Simulation summary

| compound | space group | functional | remark | result |
|---|---|---|---|---|
| monoclinic CoGaNbO6 | P2/c | r²SCAN+U | - | total spin moment per formula unit 0.00 μB |
| orthorhombic MgFePd2 | Pmmm | LDA | not the ground state | magnetic moment 3.34 μB/formula unit |
| orthorhombic Zr6MnRu5 | Immm | r2SCAN | - | total magnetic moment per formula unit 0.00 μB |
| tetragonal Nb5CoZn4 | P4/mmm | HSE06 | doubtful; another spin order may be lower | magnetic moment per formula unit 2.24 μB |
| hexagonal NbCo3 | P63mc | PBE | - | net magnetic moment 2.25 μB/formula unit |
| tetragonal Cu2CoNi | I-4m2 | PBE | another spin order may be lower | net moment 2.17 μB/formula unit |
| NaPd2In | I4/mmm | LDA | - | net magnetic moment 0.00 μB/formula unit |
| triclinic Cs5InTe3 | P1 | r2SCAN | - | magnetic moment 0.00 μB per formula unit |
| rhombohedral BaSr4O5 | R-3m | r²SCAN+rVV10 | - | magnetic moment per formula unit 0.00 μB |
| HfAuAl | F-43m | r2SCAN | - | magnetic moment 0.00 μB/formula unit |
| monoclinic MnCuZnP2 | Cm | r²SCAN+rVV10 | - | total moment μ_tot 0.21 μB per formula unit |
| cubic NdB6 | Pm-3m | PBEsol | other calculations of this phase find no net moment | total moment μ_tot 3.42 μB per formula unit |
| Ti4Ta3Ni | Im-3m | r2SCAN | - | total spin moment per formula unit 0.00 μB |
| Ca3N | R-3 | r2SCAN | the magnetic order is undecided | total magnetic moment 0.3 μB/formula unit |
| tetragonal BiScO2Cl2 | P4mm | r²SCAN+rVV10 | - | magnetic moment 0.00 μB/formula unit |
| cubic Ba24CrW7O48 | Fm-3m | HSE06 | - | magnetic moment 0.00 μB per formula unit |
| orthorhombic MnFeZnAl | Pmmm | PBEsol | another spin order may be lower | net magnetic moment 4.50 μB/formula unit |
| tetragonal MgAl2GeN4 | I-42m | HSE06 | - | magnetic moment 0.00 μB/formula unit |
| Bi2CdTiO6 | R3 | r2SCAN | - | magnetic moment 0.00 μB per formula unit |
| rhombohedral CoNi | R-3m | r2SCAN | - | total spin moment 2.57 μB per formula unit |
| trigonal Ba2TiMnSe6 | P-3m1 | optB88-vdW | other calculations of this phase find no net moment | magnetic moment per formula unit 2.82 μB |
| orthorhombic AgCo5Al6 | Cmmm | LDA | another spin order may be lower | net magnetic moment 1.28 μB/formula unit |
| rhombohedral LaRu2BiO6 | R32 | r2SCAN | another spin order may be lower | total spin moment 2.0 μB/formula unit |
| monoclinic CaV2GeO6 | Cc | r2SCAN | another spin order may be lower | net magnetic moment per f.u. 4.0 Bohr magnetons |
| MnAlSi | P4/nmm | r2SCAN | - | total magnetic moment 2.1 μB per formula unit |
| tetragonal Ni3Cu | P4/mmm | vdW-DF-cx | other calculations of this phase find no net moment | magnetic moment 1.64 μB/formula unit |
| monoclinic Ba2Er2O5 | C2/m | mBEEF | another spin order may be lower | net magnetic moment per f.u. 6.00 Bohr magnetons |
| orthorhombic Cd3Be2O5 | Pca21 | r2SCAN | - | net moment 0.00 μB/formula unit |
| hexagonal CaCuP | P63/mmc | r2SCAN | - | magnetic moment per formula unit 0.00 μB |
| hexagonal SnICl | P63mc | r2SCAN | - | net moment per formula unit 0.00 μB |
| tetragonal Sc3Al2 | P42/mnm | PBEsol | - | total spin moment per formula unit 0.00 μB |
| tetragonal MnFePtNi | P4mm | r²SCAN+rVV10 | another spin order may be lower | net moment 7.86 μB/formula unit |